First-principles data

Calculations on the O 1s photoelectron line of α-zinc pyrovanadate with DFT-HSE06 yield a binding energy from the valence band top of 526.83 eV.
Calculations on orthorhombic ordered Hf0.75Ti0.25In (space group Pmna) with DFT-r2SCAN yield an electrons per atom (filled shells, Hf 5d) of 3.1, a band centre from the Fermi level (filled shells, Hf 5d) of -1.70 eV, an electrons per atom (filled shells, Ti 3d) of 2.8, a band centre from the Fermi level (filled shells, Ti 3d) of -1.17 eV, an electrons per atom (filled shells, In 5s) of 1.0 and a band centre from the Fermi level (filled shells, In 5s) of -6.06 eV.
With DFT-PBEsol, we obtain for cubic ScRhNiHg (space group F-43m) a volume of 15.5 Å³ per atom.
Calculations on tetragonal Y4NbN5 (space group I4) with DFT-r2SCAN yield a unscreened plasma energy of free electrons of 4.25 eV, a least unscreened plasma energy over polarisations of 3.98 eV, a lowest plasmon of 1.77 eV, a width of clear window above plasmon of 0.00 eV, a sunlight absorbed by an opaque piece of 53 % and a daylight through a 10 nm film of 79 %.
Calculations on LaCu4Sb3 (space group P4/mmm) with DFT-r2SCAN yield a states at Fermi level with spin-orbit coupling of 0.19 per eV per atom.
With DFT-r2SCAN, we obtain for CuTiVS4 (space group Pmma) a depth of absorption at 30.4 nm by TDDFT of 32.8 nm, a depth of absorption at 58.4 nm by TDDFT of 11.4 nm, a reflectance at 30.4 nm by TDDFT of 0.15 % and a reflectance at 58.4 nm by TDDFT of 17.7 %.
Calculations on the ZrH/ZnO(0001) interface with r²SCAN with HSE06 band edges (remark: this method failed its lab check) yield an electron barrier of 0.06 eV and a hole barrier of 2.43 eV.
With PBEsol+DMFT, we obtain for ZnNbF6 (space group P312) a largest lasting moment of a d shell in the paramagnet of 0.932 μB and a largest instantaneous moment of a d shell of 1.327 μB.